First-principles data

V on Mg's site in Mg4Te3S (Pmn21) (site 2a at 0 0.83 0.45, in the growth that favours it most) was studied in r2SCAN+rVV10 with HSE06 band edges, where its formation energy with the Fermi level at midgap equals 1.18 eV.
Within r2SCAN, RhPmTeO6 (P-31c, no. 163) (remark: 4f levels left out) is found to have an energy above the convex hull of 0.0 meV per atom, a mass density of 6.60 g cm⁻³ and an E_form (SOC) of -1.881 eV atom⁻¹.
amorphous B0.32Ge0.23Zr0.23Si0.22O1.84 was studied in r2SCAN+rVV10 (remark: a learned potential made the glass; this method failed its lab check; its conductivities tend to be low), where its thermal conductivity (Allen-Feldman, 600 K) equals 0.697 W/m·K.
Within HSE06, MnHgTl2Cl6 (C2/m, no. 12) is found to have a computed Eg^dir of 2.37 eV and a bandgap calculated with spin–orbit coupling (SOC) of 2.36 eV.
Within r2SCAN+U+rVV10, FeOF3 (P-1, no. 2) is found to have an energy above the convex hull of 64 meV per atom and a mass density of 2.85 g cm⁻³.
Within r2SCAN, Ga2Rh4CrMg (P4/mmm, no. 123) (remark: metallic, and in good metals electrons carry most of the heat) is found to have a bulk-to-shear modulus ratio of 1.97, a longitudinal speed of sound of 5.79 km s⁻¹, a shear-wave speed cs of 3.19 km s⁻¹, a mean sound speed of 3.55 km s⁻¹, a characteristic Debye temperature Θ of 442 K and a minimum lattice thermal conductivity κ_min of 1.2 W/m·K.
The (C(O) + Sn(In)) complex in bixbyite In2O3 was studied in PBE0 (remark: C_O–Sn_In(+7) has rearranged away from the named sites; C_O–Sn_In(+7) may not be converged; C_O–Sn_In(+5) may not be converged), where its E(+5/+7) - E_VBM equals 0.92 eV.
Within r2SCAN, NiAs-type AlAs (P63/mmc) (+1.2% biaxial strain in the (0001) plane) is found to have a minimum optical phonon frequency ω_min at the Γ point (imaginary modes negative) of 153.8 cm⁻¹.
Within HSE06 with spin–orbit coupling, PbS (Cmcm, no. 63) is found to have a conductivity-to-relaxation-time ratio (undoped, a direction, 600 K) of 3.1e-05 ×10¹⁸ per Ω m s, a conductivity-to-relaxation-time ratio (undoped, a direction, 900 K) of 0.0045 ×10¹⁸ per Ω m s, a b-axis electrical conductivity per relaxation time σ/τ of the undoped material at 900 K of 0.0039 ×10¹⁸ per Ω m s, an undoped electrical conductivity over relaxation time along the c axis at 600 K of 3.1e-05 ×10¹⁸ per Ω m s and an undoped electrical conductivity over relaxation time along the c axis at 900 K of 0.0044 ×10¹⁸ per Ω m s.
Within r2SCAN, NiCoTi4 (F-43m, no. 216) is found to have a mean Bader atomic volume of titanium of 12.2 Å3, a mean Bader atomic volume of cobalt of 20.0 Å3 and a mean Bader atomic volume of nickel of 18.9 Å3.
Within r2SCAN+DMFT at 600 K, AlVO4B (Pnma, no. 62) is found to have a magnetic-ion contribution to the states at the poorer edge of the DMFT gap (0 if there is no gap or a wide band sets it) of 20 %.
Within HSE06, AcMoP2O8 (P-3, no. 147) is found to have a computed Eg^dir of 4.98 eV.
NiCuP2O7 (C2, no. 5) (at 300 K) was studied in r2SCAN+U, where its lattice thermal conductivity at a grain size of 100 nm equals 1.6 W/m·K, its lattice thermal diffusivity equals 0.64 mm²/s, its constant-volume heat capacity equals 2.58 MJ/(m³ K) and its heat-capacity-weighted anharmonic linewidth (% of frequency) equals 6.9.
Within MACE-MPA-0 (machine-learned potential), InCu3 (I4/mmm, no. 139) is found to have a minimum optical phonon frequency ω_min at the Γ point (imaginary modes negative) of 90.53 cm⁻¹.
Within r2SCAN, PdLi2Si (R-3m, no. 166) is found to have an enthalpy of formation of -0.5 eV atom⁻¹.
Within rMS-RPBEl, InK2 (P6/mmm, no. 191) is found to have a density of states within about 0.2 eV of the Fermi energy of 0.681 states/eV per atom and an average electron speed at the Fermi level of 3.762 10⁵ m/s.
a VK2SbSe2S3(011) slab (Pnma, no. 62) (slab: large) was studied in the study of adsorption in HSE06 (starting from r2SCAN+rVV10's structures), where its H adsorption energy (HSE06) equals -0.29 eV.
Within r2SCAN, Ag4Sr3Ba (Im-3m, no. 229) is found to have a N(EF) of 0.78 per eV per atom.
Within HSE03, 4Hb-TaS2 is found to have a density of states within about 0.4 eV of the Fermi energy of 0.459 states/eV per atom.
AgTlCsI3 (P21/m, no. 11) was studied in r2SCAN+rVV10, where its nearest-neighbour bond length d(Ag–I) equals 2.84 Å, its nearest-neighbour bond length d(Tl–I) equals 3.42 Å and its nearest-neighbour bond length d(Cs–I) equals 3.76 Å.
Within GFN1-xTB (tight binding), SnGe5Si2 (Cmm2, no. 35) (+3% biaxial strain in the (001) plane) is found to have a density of states within about 0.2 eV of the Fermi energy of 0.052 states/eV per atom, a strain energy of 13.15 meV per atom and a mean in-plane stress (negative in compression) of 2.764 GPa.
CuAgFrPo2 (I-4m2, no. 119) was studied in PBEsol, where its minimum optical phonon frequency ω_min at the Γ point (imaginary modes negative) equals 25.02 cm⁻¹.
Sc2HfRh4Zn (R-3m) was studied in r2SCAN, where its unscreened free-carrier plasma energy ħω_p equals 3.36 eV, its unscreened plasma energy (minimum over polarisation directions) equals 3.27 eV, its lowest plasmon frequency equals 12.32 eV, its −ε1/ε2 at 633 nm equals 0.21, its percentage of solar radiation absorbed by an opaque slab equals 44 % and its daylight transmission at 10 nm thickness equals 39 %.
Within r2SCAN+U, MoWCa2O6 (P21/c, no. 14) is found to have a TCW of -93 K.